Calculations on triclinic barium strontium chromium fluoride BaSr2CrF8 in P-1, No. 2 with r²SCAN+U yield a second-order elastic constant C44 of 24.6 GPa, a second-order elastic constant C55 of 26.6 GPa, a second-order elastic constant C66 of 27.0 GPa, a second-order elastic constant C14 of 1.0 GPa, a second-order elastic constant C15 of -2.4 GPa and a second-order elastic constant C16 of 5.4 GPa.
With HSE06 with spin–orbit coupling, we obtain for p-type transport in orthorhombic magnesium tin oxide MgSn2O3 in Pnma, No. 62 a maximum S²σ/τ at 600 K of 14 ×10¹⁰ W/(m K² s) and a maximum S²σ/τ at 900 K of 22 ×10¹⁰ W/(m K² s).
With r²SCAN+rVV10, we obtain for rhombohedral calcium tin iodide Ca3SnI8 in R-3m, No. 166 a mean net atomic charge of Ca from Bader analysis of 1.52 e, a mean net atomic charge of Sn from Bader analysis of 0.96 e and a mean net atomic charge of I from Bader analysis of -0.69 e.
With r²SCAN+rVV10 shifted to the HSE06 gap, we obtain for C7H15ClN2O4 in P1 an energy at which direct absorption first reaches 1 per micrometre of 7.20 eV, a computed onset–gap separation (E_onset − E_gap) of 0.85 eV, an energy at which direct absorption first reaches 10 per micrometre of 8.83 eV, an α at 589 nm (direct transitions only) of 0.00 per μm and a theoretical maximum power conversion efficiency of a 0.5 μm thick solar cell from direct absorption of 0.0 %.
Calculations on n-type carriers in monoclinic KH4C2PO6 in P21, No. 4 with r²SCAN with spin–orbit coupling (remark: The electrons are so heavy that they may hop rather than move in bands, which the calculation assumes) yield a maximum S²σ/τ at 300 K of 6.0 ×10¹⁰ W/(m K² s), a maximum S²σ/τ at 600 K of 4.4 ×10¹⁰ W/(m K² s) and a maximum S²σ/τ at 900 K of 3.3 ×10¹⁰ W/(m K² s).
Calculations on the (100) surface of V6Ni16Si7 in Fm-3m (ending in V over 4 Ni) with r2SCAN meta-GGA yield a WF of 4.62 eV.
With HSE06 hybrid DFT, we obtain for monoclinic copper zinc tantalum oxide CuZn2Ta2O8 in C2/c, No. 15 a computed E_gap of 3.37 eV.
Calculations on n-type carriers in orthorhombic cesium nickel selenide Cs2Ni3Se4 in Fmmm, No. 69 with r²SCAN with spin–orbit coupling (remark: The undoped crystal's own electrons and holes change the coefficient by 10 μV/K or more up to 10¹⁸ per cm³ at 600 K and up to 10¹⁹ at 900 K, and the second set's often at heavier doping and lower temperature too. Those values hang on the gap, and on giving electrons and holes the same relaxation time. r2SCAN usually makes a gap too narrow. HSE06 gives these bands a gap of 1.93 eV) yield a Seebeck coefficient α for a doping density of 1e+18/cm³ at 600 K of -713 uV/K, a Seebeck coefficient α for a doping density of 1e+19/cm³ at 600 K of -546 uV/K, a Seebeck coefficient α for a doping density of 1e+20/cm³ at 600 K of -348 uV/K and a Seebeck coefficient α for a doping density of 1e+21/cm³ at 600 K of -152 uV/K.